Simulation summary

## MnB4 [P21/c]
RPBE results
volume of the unit cell (20 atoms): 146.8 Å³

## BaAl2ZrO6 [R32]
MACE-MPA-0+D3(BJ) (machine-learned potential) results
volume of the unit cell (hexagonal axes, Z = 3): 330.0 Å³

## Li9Cr2N7 [P1]
DFT-r2SCAN results
volume of the unit cell (Z = 1): 178.4 Å³
volume per atom: 9.910 Å³

## HgSnBi2 [P42/mmc]
DFT-PBEsol results
volume of the unit cell (Z = 4): 440.1 Å³

## YPd4Sb2 [P42/mnm]
DFT-PBEsol results
volume of the unit cell: 261.2 Å³
number of atoms in the cell: 14
volume per atom: 18.66 Å³

## CaIn2Bi [P4/mmm]
DFT-HSE06 results
volume of the unit cell (4 atoms): 113.3 Å³

## InAl3N3P [Cm]
DFT-PBEsol results
volume of the unit cell: 242.3 Å³
number of atoms in the cell: 16

## BaCd2Ge2 [Fmmm]
DFT-r2SCAN results
volume of the unit cell (Z = 4): 502.9 Å³

## Zr6NiGa2 [P-62m]
SevenNet-l3i5 (machine-learned potential) results
volume of the unit cell (9 atoms): 181.5 Å³

## Ba4RhS [C2/m]
r²SCAN+rVV10 results
volume of the unit cell: 537.4 Å³
number of atoms in the cell: 12

## Na2CuGaF6 [C2/m]
r²SCAN+D4 results
volume of the unit cell (Z = 2): 271.5 Å³
volume per atom: 13.57 Å³

## TaAu2Cu [P4/mmm]
PET-OMat-S (machine-learned potential) results
volume of the unit cell: 65.10 Å³
number of formula units Z: 1